Computed values

| Compound | Space group | Functional | Remark | Result |
|---|---|---|---|---|
| MgBaSe2O8 | #148 | MACE-MPA-0 (machine-learned potential) | - | unit cell volume (hexagonal axes) 525.9 Å³; number of formula units Z 3 |
| SnNbTi | #194 | r²SCAN | - | volume of the conventional unit cell (6 atoms) 110.4 Å³ |
| ordered Hf0.5Ti0.5Cl2 | #59 | r2SCAN+D4 | - | unit cell volume 244.3 Å³; number of atoms in the cell 12; volume per atom 20.36 Å³ |
| HfTiSb | #107 | PBEsol | - | unit cell volume (Z = 2) 116.7 Å³ |
| FeLaC2 | #9 | r²SCAN | doubtful | volume of the unit cell 222.7 Å³; number of atoms in the cell 16 |
| ZrLaPO6 | #149 | r²SCAN | - | unit cell volume 114.9 Å³; number of atoms in the cell 9 |
| Pb2CuF6 | Cmce | r²SCAN | - | volume of the unit cell (36 atoms) 492.5 Å³ |
| Ba4Pb2HfO8 | I4/mmm | PBEsol | - | unit cell volume 580.2 Å³; number of atoms in the cell 30 |
| WTiS3Se | #156 | PBE+D3(BJ) | - | unit cell volume (6 atoms) 110.3 Å³; volume per atom 18.38 Å³ |
| SiSn | #51 | PBE | - | unit-cell volume 110.5 Å³; number of formula units Z 2 |
| PbSi2N4 | I-42d | GFN1-xTB (tight binding) | - | volume of the conventional unit cell 351.0 Å³; number of formula units Z 4; volume per atom 12.54 Å³ |
| CuMg2O2Cl2 | #139 | rev-vdW-DF2 | - | unit cell volume 209.9 Å³; number of formula units Z 2 |
| W2BiTlO8 | #15 | r²SCAN | - | unit cell volume (Z = 4) 669.1 Å³; volume per atom 13.94 Å³ |
| Ga2CaSiN4 | #121 | r²SCAN | - | volume of the conventional unit cell (Z = 2) 186.9 Å³; volume per atom 11.68 Å³ |
| ordered Al0.25Ga0.75Se0.5S0.5 | #6 | HSE06+D3 | - | unit cell volume (8 atoms) 189.4 Å³ |
| Ga2Mn3VC2 | #156 | HSE06 | - | unit cell volume 96.01 Å³; number of atoms in the cell 8 |